- PtSnSe (Pbca): r2SCAN+rVV10 cell volume V 507.1 Å³, number of atoms in the cell 24
- Al2Nb2Zr (P4/mbm): MACE-MPA-0 (machine-learned potential) cell volume (Z = 2) 179.5 Å³, volume per atom 17.95 Å³
- NbTiBa2O6 (P4/mmm): PET-OMat-S (machine-learned potential) unit cell volume (10 atoms) 137.6 Å³
- ZnHgSSe (R3m): PBEsol conventional cell volume (hexagonal axes) 571.0 Å³, number of formula units Z 6
- Ti2Sn (I4/mmm): r2SCAN unit cell volume 109.4 Å³, number of formula units Z 2
- Al2AuZr (Cmcm): PET-OMat-S (machine-learned potential) volume of the conventional unit cell 288.4 Å³, number of atoms in the cell 16
- Sn3Si6C (Imm2): PET-OMAD-S (machine-learned potential) unit cell volume (Z = 2) 429.8 Å³
- Nb5Te2 (I4/mmm): rev-vdW-DF2 cell volume V (Z = 2) 293.2 Å³, volume per atom 20.94 Å³
- Al3IrSr (Imma): r2SCAN conventional cell volume 428.4 Å³, number of atoms in the cell 20, volume per atom 21.42 Å³
- ThCuAsO (P4/nmm): r2SCAN+rVV10 unit-cell volume (Z = 2) 131.4 Å³, volume per atom 16.42 Å³
- CsCl-type TlI: LDA cell volume 67.34 Å³, number of formula units Z 1
- NaBi3 (Pm-3m): revTPSS unit-cell volume (4 atoms) 117.5 Å³, volume per atom 29.37 Å³
- Fe2NbTaSb2 (Pm): r2SCAN conventional cell volume 414.7 Å³, number of formula units Z 4
- D03 SnNi3: MACE-MPA-0 (machine-learned potential) volume of the conventional unit cell (16 atoms) 208.0 Å³
- HgMg3Se4 (P-43m): PET-MAD-S 1.6 (machine-learned potential) unit cell volume 217.2 Å³, number of formula units Z 1
- CuTi (P4/nmm): LDA volume of the unit cell (4 atoms) 53.51 Å³
- Ir2TbGe2 (P4/nmm): PBEsol unit-cell volume 175.0 Å³, number of formula units Z 2
- Zn4STe3 (Amm2): HSE06 volume of the unit cell 426.1 Å³, number of atoms in the cell 16
- In3Ga2PSb4 (Imm2): r2SCAN unit cell volume (20 atoms) 612.7 Å³
- Zn4PtNiLa2 (Amm2): r2SCAN unit cell volume (Z = 2) 310.1 Å³
- ZnCdSeTe (R3m): MACE-MPA-0 (machine-learned potential) cell volume (hexagonal axes) 360.5 Å³, number of formula units Z 3
- Zn3Au2Mg3 (Cmcm): r2SCAN cell volume (32 atoms) 556.2 Å³
- Zn2Ni2SrBaGe4 (C222): HSE06 unit cell volume 389.4 Å³, number of formula units Z 2
- Al2Pd2FeMnTi2 (P-4m2): mBEEF unit cell volume 108.4 Å³, number of atoms in the cell 8
- Ni2PdTa3 (P4/mmm): HSE06 unit cell volume (6 atoms) 88.04 Å³
- monoclinic HfO2 (P21/c): PET-OMAD-S (machine-learned potential) volume of the conventional unit cell (Z = 4) 135.9 Å³, volume per atom 11.32 Å³
- LuOCl (P4/nmm): SevenNet-l3i5 (machine-learned potential) unit-cell volume (Z = 2) 114.5 Å³
- BePbSn2Te4 (P2/m): PET-OMAD-S (machine-learned potential) unit cell volume (Z = 1) 226.7 Å³, volume per atom 28.33 Å³
- AlMn4W (F-43m): r2SCAN conventional cell volume 303.8 Å³, number of atoms in the cell 24
- PbSnMg2PAs3 (P1): r2SCAN unit cell volume 221.8 Å³, number of atoms in the cell 8, volume per atom 27.72 Å³
- Nb2VTaO10 (Pm): vdW-DF2 (remark: doubtful: it relaxed to a cell whose proportions differ from the given one's by over 8%) volume of the unit cell (Z = 1) 233.1 Å³
- rock-salt HfN (Fm-3m): r2SCAN cell volume V (8 atoms) 91.83 Å³